compound & symmetry & theory & volume of the unit cell [Å³] & number of formula units Z \\
\hline
cubic Cs6 O1 Te2 & Fm$\bar{3}$m & PBEsol & 1465 & 4 \\